Formula & Space group & Theory & Mean interband ε2 from 800 to 2500 nm \\
\hline
YbTc2O8 & P-3m1 & r2SCAN+rVV10 & 3.7 \\
rhombohedral GaAuAg$_2$Y$_4$ & #166 & r2SCAN meta-GGA & 25 \\
Nb2Co3Rh3 & Pmmm & r2SCAN meta-GGA & 28 \\
orthorhombic Be$_5$Rh$_6$Ta & #71 & r2SCAN meta-GGA & 36 \\
hexagonal InZnY & #187 & r2SCAN meta-GGA & 20 \\
γ-TiH & P42/mmc & r2SCAN meta-GGA & 28 \\
triclinic ZnAg$_6$Sb & #2 & r2SCAN meta-GGA & 41 \\
MgPdSn & F-43m & r2SCAN meta-GGA & 20 \\